Calculated properties

When beta-HfB2O5 is calculated with a learned potential, at 300 K with vibrations, on a structure that the potential relaxed and DFT didn't, the volume at 300 K with vibrations by a learned potential is 8.49 Å³ per atom.